Simulation summary

* Rh5Zn3 [Cmmm, No. 65]: r2SCAN real relative permittivity (n² − k²) at 633 nm -15, Im(ε) at 633 nm 27
* AuInTe2 [I-42m, No. 121]: r²SCAN+rVV10 energy above hull (E_hull) 8 meV per atom, E_coh 3.14 eV/atom, ρ_calc 7.06 g/cm^3, SOC-corrected formation energy -0.258 eV/atom
* rhodonite (MnSiO3) [P-1], at 600 K: r²SCAN+U median mean free path of heat-carrying phonons 4.5 nm, median speed of heat-carrying phonons 2.6 km s⁻¹, τ_median of heat-conducting phonons 1.5 ps
* Ti3In3Al2 [P-62m, No. 189]: SevenNet-l3i5 (machine-learned potential) stiffness matrix element C44 49.90 GPa, VRH Poisson's ratio 0.323, longitudinal sound velocity vl (polycrystalline) 4.660 km s⁻¹, polycrystalline shear wave velocity 2.381 km s⁻¹, θD from elastic constants 299.3 K
* Mg6Ga5Bi [Cmmm, No. 65]: r2SCAN (ρλ)_max (worst transport axis) 11.3 ×10⁻¹⁶ Ω m²
* Tl2MgNiGaAl9F36 [P-1], (011) surface: r2SCAN E_surf 0.87 J/m^2
* ZnIn4Ga5 [C2, No. 5]: r2SCAN C46 3.0 GPa
* Ti6IrSe2 [P-62m, No. 189]: r2SCAN zz component of the Se electric-field-gradient tensor in its principal axis system -3.78 ×10²¹ V/m², EFG asymmetry parameter η at the Se site 0.00